Computed values

crystal, space group, case, method, result
dmitryivanovite (Al2CaO4), -, O 1s core electrons, HSE06, binding energy E_B (E_VBM = 0) 526.77 eV
monoclinic MoCoSr2O6, C2/m, "Mo 3d core electrons, reference: molybdenum, in space group 229", r²SCAN, binding energy E_B (E_VBM = 0) 231.17 eV; core-level shift 3.27 eV; initial-state core-level shift 2.45 eV; final-state relaxation component of ΔBE 0.82 eV
cubic BAs, -, B 1s core electrons, HSE06, binding energy E_B (E_VBM = 0) 188.08 eV
orthorhombic perovskite CrScO3, -, Sc 2p3/2 core electrons, HSE06, binding energy E_B (E_VBM = 0) 398.86 eV
monoclinic Ru2AuO3F6, Cm, "O 1s core electrons, reference: IrO2, in space group 136", r²SCAN, binding energy E_B (E_VBM = 0) 528.87 eV; core-level shift -1.13 eV; initial-state core-level shift -1.06 eV; final-state relaxation component of ΔBE -0.07 eV
cubic ordered Cd0.25Zn0.75Te, P-43m, "Cd 3d core electrons, reference: cadmium, in space group 194", r²SCAN, binding energy E_B (E_VBM = 0) 404.67 eV; core-level shift -0.53 eV; initial-state core-level shift -1.28 eV; final-state relaxation component of ΔBE 0.75 eV
trigonal Mg2CaAs2, P-3m1, Mg 2p3/2 core electrons, HSE06, binding energy E_B (E_VBM = 0) 49.57 eV
chalcopyrite ZnGeAs2, I-42d, Ge 3d5/2 core level, HSE06, binding energy E_B (E_VBM = 0) 29.38 eV